Sr2CaWO6 (P21/c, No. 14); r²SCAN+D3; unit cell volume 274.4 Å³; number of formula units Z 2
Mg2HfGeO6 (R3); DFT (PBE); unit cell volume (hexagonal axes) 325.4 Å³; number of formula units Z 3; volume per atom 10.85 Å³
ZnBe2N2 (I4/mmm, No. 139); DFT (PBEsol); cell volume V (Z = 2) 100.3 Å³; volume per atom 10.03 Å³
Li4Sc2P3Cl (P-3m1, No. 164); r2SCAN meta-GGA; unit-cell volume (10 atoms) 179.1 Å³
Ba2CuAu (P63/mmc); PET-OMAD-S (machine-learned potential); cell volume V (Z = 2) 291.6 Å³
CaHg2 (P6/mmm, No. 191); r2SCAN meta-GGA; volume of the conventional unit cell 75.66 Å³; number of formula units Z 1
NS2 (Im-3, No. 204); rev-vdW-DF2; cell volume V 727.3 Å³; number of formula units Z 12
VTe (R-3m, No. 166); r²SCAN+rVV10; cell volume V (hexagonal axes, Z = 9) 409.7 Å³
PuRu (Pm-3m, No. 221); PET-OMat-S (machine-learned potential); unit cell volume (Z = 1) 38.46 Å³
Be2GeSiN4 (Pc, No. 7); r2SCAN meta-GGA; unit-cell volume 140.0 Å³; number of formula units Z 2
SnGeS2 (Pmn21); r²SCAN+rVV10; cell volume 181.8 Å³; number of formula units Z 2
Zn(NO2)F3 (P63/m, No. 176); HSE06+D3; conventional cell volume 183.1 Å³; number of formula units Z 2; volume per atom 13.08 Å³
InAlO3 (R3, No. 146); r2SCAN meta-GGA; unit-cell volume (hexagonal axes, Z = 6) 324.1 Å³; volume per atom 10.80 Å³
PbGeSi4N8 (Pm); MACE-MPA-0 (machine-learned potential); cell volume (14 atoms) 168.1 Å³; volume per atom 12.01 Å³
Li3Co2Ge2 (R-3m, No. 166); r2SCAN meta-GGA; unit cell volume (hexagonal axes, 21 atoms) 268.0 Å³; volume per atom 12.76 Å³
Ag2CdSnTe4 (I-42m, No. 121); vdW-DF3-opt2; unit cell volume 536.7 Å³; number of atoms in the cell 16
NbRu2Pt (P4/mmm, No. 123); DFT (PBEsol); volume of the unit cell 58.10 Å³; number of formula units Z 1
Sn4SiGe3 (Cm, No. 8); optB88-vdW; volume of the conventional unit cell 482.0 Å³; number of formula units Z 2
Gd2W4O15 (P-1, No. 2); r2SCAN meta-GGA; unit cell volume 624.5 Å³; number of formula units Z 2; volume per atom 14.87 Å³
ordered PbS0.8Te0.2 (I4/m, No. 87); SevenNet-l3i5 (machine-learned potential); volume of the unit cell (20 atoms) 575.0 Å³
Y3Ag2Ga9 (Immm, No. 71); r2SCAN meta-GGA; unit cell volume 528.6 Å³; number of atoms in the cell 28
Ti3NbFe2 (P4/mmm, No. 123); HISS; unit cell volume 85.40 Å³; number of atoms in the cell 6
Nb3MoS8 (R3m, No. 160); HSE06+D3(BJ); cell volume V (hexagonal axes) 632.3 Å³; number of formula units Z 3; volume per atom 17.56 Å³
RbYHg2F8 (C2/m); r2SCAN meta-GGA; volume of the unit cell 385.4 Å³; number of atoms in the cell 24
TaMoSi (P-62m, No. 189); BEEF-vdW; cell volume (9 atoms) 139.0 Å³
BaMg2Pt (Cmcm, No. 63); r²SCAN+rVV10; cell volume (Z = 4) 422.1 Å³; volume per atom 26.38 Å³
Sr3OTe2 (P-3m1, No. 164); DFT (PBEsol); volume of the unit cell (6 atoms) 172.2 Å³; volume per atom 28.70 Å³
Rb2DyCuCl6 (Fm-3m, No. 225); DFT (PBEsol); unit cell volume 1051 Å³; number of atoms in the cell 40
TaNbCN (P3m1, No. 156); DFT (PBEsol); volume of the conventional unit cell 132.8 Å³; number of formula units Z 3
ordered Cd0.6Mg0.4Se (Imm2, No. 44); DFT (PBEsol); unit cell volume 547.4 Å³; number of atoms in the cell 20
Cs3Mo2O8H (C2/m, No. 12); r2SCAN meta-GGA; volume of the unit cell (28 atoms) 577.4 Å³
Ca3Al (Pm-3m, No. 221); vdW-DF3-opt1; cell volume V 121.2 Å³; number of atoms in the cell 4